First-principles data

SrPtZn₂Al (space group Imm2, #44) was studied in r2SCAN, where its ε″ (interband, 0.5 eV) equals 76, its ε″ (interband, 0.75 eV) equals 48, its ε″ (interband, 1 eV) equals 41, its ε″ (interband, 1.25 eV) equals 35, its ε″ (interband, 1.5 eV) equals 28 and its ε″ (interband, 2 eV) equals 15.
Within r2SCAN, Ag₆Zn₆Ga (space group P6/mmm, #191) is found to have an ε″ (interband, 3 eV) of 8.7 and an ε″ (interband, 5 eV) of 3.4.
Within r2SCAN, Sc₃Pd₂Ag₃ (space group P6̄2m, #189) is found to have an ε″ (interband, 3 eV) of 8.2 and an ε″ (interband, 5 eV) of 7.5.
Within r2SCAN, La₃Ru (space group Pnma, #62) is found to have an ε″ (interband, 0.5 eV) of 92, an ε″ (interband, 0.75 eV) of 57, an ε″ (interband, 1 eV) of 45, an ε″ (interband, 1.25 eV) of 36, an ε″ (interband, 1.5 eV) of 28 and an ε″ (interband, 2 eV) of 21.
La₆As₃Te₂Se (space group C2/m, #12) was studied in r2SCAN+rVV10, where its ε″ (interband, 3 eV) equals 5.0 and its ε″ (interband, 5 eV) equals 8.6.
Within r2SCAN, Mg₃Pt₅ (space group Pbam, #55) is found to have an ε″ (interband, 0.5 eV) of 93, an ε″ (interband, 0.75 eV) of 63, an ε″ (interband, 1 eV) of 44, an ε″ (interband, 1.25 eV) of 39, an ε″ (interband, 1.5 eV) of 33 and an ε″ (interband, 2 eV) of 22.
Y₆SbS₄ (space group Cmcm, #63) was studied in r2SCAN, where its ε″ (interband, 0.5 eV) equals 64, its ε″ (interband, 0.75 eV) equals 48, its ε″ (interband, 1 eV) equals 34, its ε″ (interband, 1.25 eV) equals 23, its ε″ (interband, 1.5 eV) equals 14 and its ε″ (interband, 2 eV) equals 8.0.
Ca₃Ag₃AsP₂ (space group P6̄2m, #189) was studied in r2SCAN, where its ε″ (interband, 3 eV) equals 19 and its ε″ (interband, 5 eV) equals 7.6.
Ca8IrPd2 (space group C2/m) was studied in r2SCAN, where its ε″ (interband, 3 eV) equals 5.4 and its ε″ (interband, 5 eV) equals 4.8.
Within r2SCAN, Mg₈AgIn₂ (space group P4/mmm, #123) is found to have an ε″ (interband, 0.5 eV) of 91, an ε″ (interband, 0.75 eV) of 68, an ε″ (interband, 1 eV) of 57, an ε″ (interband, 1.25 eV) of 48, an ε″ (interband, 1.5 eV) of 40 and an ε″ (interband, 2 eV) of 17.
Hf₃CSb (space group Cmcm, #63) was studied in r2SCAN, where its ε″ (interband, 3 eV) equals 11 and its ε″ (interband, 5 eV) equals 10.
Within r2SCAN+rVV10, GeAs (space group R3m, #160) is found to have an ε″ (interband, 3 eV) of 19 and an ε″ (interband, 5 eV) of 12.
Pt₂B (space group Pnma, #62) was studied in r2SCAN, where its ε″ (interband, 0.5 eV) equals 33, its ε″ (interband, 0.75 eV) equals 27, its ε″ (interband, 1 eV) equals 19, its ε″ (interband, 1.25 eV) equals 15, its ε″ (interband, 1.5 eV) equals 19 and its ε″ (interband, 2 eV) equals 17.
Within r2SCAN, Fe₃Al (space group I4/mmm, #139) is found to have an ε″ (interband, 3 eV) of 14 and an ε″ (interband, 5 eV) of 5.8.
CaAgSn₃ (space group Cmmm, #65) was studied in r2SCAN, where its ε″ (interband, 3 eV) equals 12 and its ε″ (interband, 5 eV) equals 5.4.
Nb₂Fe₃Sn (space group P6₃/mmc, #194) was studied in r2SCAN, where its ε″ (interband, 3 eV) equals 16 and its ε″ (interband, 5 eV) equals 7.8.